Calculated properties

formula & space group & functional & result \\
\hline
Zr2Ni5Rh & Pbam & DFT (r2SCAN) & energy above hull (E_hull) 10 meV atom⁻¹; E_coh per atom 5.50 eV per atom; Fermi-level density of states 0.50 per eV per atom; Sommerfeld constant without mass enhancement 9.52 mJ/(mol K²); mass per unit volume 9.08 g cm⁻³ \\
hexagonal CaNi₃AlB & P6/mmm, hexagonal & DFT (r2SCAN) & energy above hull (E_hull) 0.0 meV atom⁻¹; E_coh per atom 4.81 eV per atom; Fermi-level density of states 0.41 per eV per atom; Sommerfeld constant without mass enhancement 5.88 mJ/(mol K²); mass per unit volume 5.43 g cm⁻³ \\
MgCu2Zn3 & Cmcm & DFT (r2SCAN) & energy above hull (E_hull) 111 meV atom⁻¹; E_coh per atom 2.37 eV per atom; Fermi-level density of states 0.27 per eV per atom; Sommerfeld constant without mass enhancement 3.90 mJ/(mol K²); mass per unit volume 6.41 g cm⁻³ \\
La2NiCuZn4 & Amm2 & DFT (r2SCAN) & energy above hull (E_hull) 11 meV atom⁻¹; E_coh per atom 3.14 eV per atom; Fermi-level density of states 0.35 per eV per atom; Sommerfeld constant without mass enhancement 6.56 mJ/(mol K²); mass per unit volume 7.34 g cm⁻³ \\
Sr3Al2Ge2 & C2/m & DFT (r2SCAN) & energy above hull (E_hull) 97 meV atom⁻¹; E_coh per atom 3.41 eV per atom; Fermi-level density of states 0.36 per eV per atom; Sommerfeld constant without mass enhancement 6.02 mJ/(mol K²); mass per unit volume 3.81 g cm⁻³ \\
cubic Sr₁₇Ca₁₂ & I4̄3m, cubic & DFT (r2SCAN) & energy above hull (E_hull) 31 meV atom⁻¹; E_coh per atom 1.89 eV per atom; Fermi-level density of states 0.92 per eV per atom; Sommerfeld constant without mass enhancement 63.2 mJ/(mol K²); mass per unit volume 2.18 g cm⁻³ \\
Sr5Pt2Sn & I4/mcm & DFT (r2SCAN) & energy above hull (E_hull) 0.0 meV atom⁻¹; E_coh per atom 3.74 eV per atom; Fermi-level density of states 0.53 per eV per atom; Sommerfeld constant without mass enhancement 10.00 mJ/(mol K²); mass per unit volume 6.02 g cm⁻³; E_form (SOC) -0.763 eV per atom \\
monoclinic Sr₂Pd₆BiSb & C2/m, monoclinic & DFT (r2SCAN) & energy above hull (E_hull) 72 meV atom⁻¹; E_coh per atom 3.88 eV per atom; Fermi-level density of states 0.41 per eV per atom; Sommerfeld constant without mass enhancement 9.6 mJ/(mol K²); mass per unit volume 8.22 g cm⁻³; E_form (SOC) -0.564 eV per atom \\
orthorhombic ordered Mg₂.₇₅Zn₂.₂₅Cu & Cmmm, orthorhombic & DFT (r2SCAN) & energy above hull (E_hull) 96 meV atom⁻¹; E_coh per atom 2.05 eV per atom; Fermi-level density of states 0.29 per eV per atom; Sommerfeld constant without mass enhancement 4.14 mJ/(mol K²); mass per unit volume 4.61 g cm⁻³ \\
Sc8Co2Al & C2/m & DFT (r2SCAN) & energy above hull (E_hull) 98 meV atom⁻¹; E_coh per atom 4.23 eV per atom; Fermi-level density of states 0.83 per eV per atom; Sommerfeld constant without mass enhancement 21.6 mJ/(mol K²); mass per unit volume 3.61 g cm⁻³ \\
orthorhombic LaCe₂Rh₂Pd₂Si₄ & Immm, orthorhombic & DFT (r2SCAN) & energy above hull (E_hull) 2 meV atom⁻¹; E_coh per atom 5.57 eV per atom; Fermi-level density of states 0.66 per eV per atom; Sommerfeld constant without mass enhancement 17.2 mJ/(mol K²); mass per unit volume 7.35 g cm⁻³ \\
hexagonal ScMn₃Ge₂ & P6₃/mmc, hexagonal & DFT (r2SCAN) & energy above hull (E_hull) 66 meV atom⁻¹; E_coh per atom 3.95 eV per atom; Fermi-level density of states 0.58 per eV per atom; Sommerfeld constant without mass enhancement 8.22 mJ/(mol K²); mass per unit volume 6.00 g cm⁻³ \\
hexagonal Ti₄C₂BiAs & P6̄m2, hexagonal & DFT (r2SCAN) & energy above hull (E_hull) 88 meV atom⁻¹; E_coh per atom 5.70 eV per atom; Fermi-level density of states 0.51 per eV per atom; Sommerfeld constant without mass enhancement 9.60 mJ/(mol K²); mass per unit volume 7.12 g cm⁻³; E_form (SOC) -0.803 eV per atom \\
CaNi2Sn2 & C2/m & DFT (r2SCAN) & energy above hull (E_hull) 22 meV atom⁻¹; E_coh per atom 3.97 eV per atom; Fermi-level density of states 0.56 per eV per atom; Sommerfeld constant without mass enhancement 6.60 mJ/(mol K²); mass per unit volume 6.49 g cm⁻³; E_form (SOC) -0.392 eV per atom \\
tetragonal HfRuIn₅ & P4/mmm, tetragonal & DFT (r2SCAN) & energy above hull (E_hull) 101 meV atom⁻¹; E_coh per atom 3.68 eV per atom; Fermi-level density of states 0.42 per eV per atom; Sommerfeld constant without mass enhancement 7.00 mJ/(mol K²); mass per unit volume 9.43 g cm⁻³; E_form (SOC) -0.165 eV per atom \\
BaEuZnS3 & Cmcm & r²SCAN+rVV10 & energy above hull (E_hull) 46 meV atom⁻¹; E_coh per atom 4.53 eV per atom; Fermi-level density of states 0.20 per eV per atom; Sommerfeld constant without mass enhancement 2.82 mJ/(mol K²); mass per unit volume 4.95 g cm⁻³ \\